Simulation summary

Within r2SCANh, PbZrO4 [I4_1/a] is found to have an atomic volume of 12 A^3/atom.

Within r2SCAN, the CaSi/Si(001) interface, with F segregation is found to have an interface energy of -0.42 J/m².

Within r2SCAN, Ag3AsO4 (silver arsenate) [P-43n] is found to have a near-Fermi-level density of states (DOS, window half-width ≈ 0.4 eV) of 0.252 states/eV per atom.

Within r2SCAN, ZrSnO4 [Cmmm] is found to have a minimum Sn–O interatomic distance of 2.06 Å and a minimum Zr–O interatomic distance of 2.09 Å.

Ag4AuZn [Amm2] was studied in r2SCAN, where its minimum Ag–Zn interatomic distance equals 2.81 Å, its nearest-neighbour Ag–Ag distance equals 2.83 Å and its nearest-neighbour Au–Au distance equals 2.89 Å.

Within r2SCAN, a (110)-oriented Ti8C4O3 surface [C2/m] (terminated by Ti (out of 4 Ti), with C2O beneath) is found to have a work function φ of 1.7 eV.

Within r2SCAN, a (100)-oriented surface of Mo2FeB2 (molybdenum iron boride) [P4/mbm] is found to have a specific surface energy of 3.3 J/m².

Within PBEsol, BaPt3Cu2 [P6/mmm] is found to have a lowest q = 0 optical phonon frequency ν_opt (minus sign if imaginary) of 71.81 cm^-1, a basal-plane resistivity due to electron-phonon scattering at 300 K of 23.45 micro-ohm cm, a phonon contribution to the c-axis resistivity at 300 K of 18.84 micro-ohm cm, an electron-phonon interaction constant lambda of 0.218 and a mean free path le of conduction electrons at 300 K of 11.68 nm.

S_i migration in 3C-silicon carbide (neutral) was studied in r2SCAN (remark: r2SCAN's barrier changed by +0.32 eV from the smaller supercell to the larger, so it may not be converged in the cell's size), where its 3D migration energy barrier Em equals 1.29 eV.

Within r2SCAN, Sc3NiAl5 [P-62m] is found to have a minimum Ni–Al interatomic distance of 2.56 Å, a nearest-neighbour Al–Al distance of 2.64 Å and a minimum Sc–Ni interatomic distance of 2.72 Å.

Within r2SCAN shifted to the HSE06 gap, Mg2ScCr3S8 [R-3m] is found to have a no(589 nm) of 2.72 and an index of refraction along c at a wavelength of 589 nm of 2.68.

Ba2Mg6ZnGa [R-3m] was studied in r2SCAN, where its average atomic basin volume of barium from Bader analysis equals 34.7 Å^3, its average atomic basin volume of magnesium from Bader analysis equals 14.9 Å^3, its average atomic basin volume of zinc from Bader analysis equals 61.4 Å^3 and its average atomic basin volume of gallium from Bader analysis equals 66.6 Å^3.